Calculations on Y2MgCBr4 (P-3m1, #164) (temperature: 300, mass of: Mg, mass: 190.0) with Boltzmann equation in r2SCAN+rVV10, with Mg's mass set to 190 yield a wave-like tunneling fraction of the lattice thermal conductivity at room temperature from the Boltzmann transport equation in r2SCAN with the mass of one element altered of 2 %, a Γ_4ph/Γ_total of heat-carrying phonons at room temperature (r2SCAN, BTE, mass of one element changed) of 6 % and a Λ_50 at room temperature (phonon BTE, r2SCAN, mass of one element changed) of 33.1 nm.